V3Mo3B4 in Amm2
functional: r2SCAN
mean Bader charge on vanadium atoms: 0.95 e
mean Bader charge on molybdenum atoms: 0.51 e
mean Bader charge on boron atoms: -1.09 e